We ran DFT-PBEsol on B4N3P (space group Cm) and found that its conventional cell volume is 116.3 Å³ and its number of atoms in the cell is 16. When monoclinic Nb₃In₆Si (space group No. 12) is calculated with DFT-r2SCAN, the unit cell volume (120 atoms) is 2760 Å³. We ran PW91 on HfTaCN (space group P3m1) and found that its unit cell volume is 46.12 Å³ and its number of formula units Z is 1. We ran HISS on rhombohedral Mg₂RuIn₃ (space group No. 166) and found that its volume of the conventional unit cell (hexagonal axes, Z = 3) is 373.4 Å³.